Computed values

Formula  Space group  Method  Magnetic moment [μB per formula unit]
KAuPo  P63/mmc  r²SCAN  0.00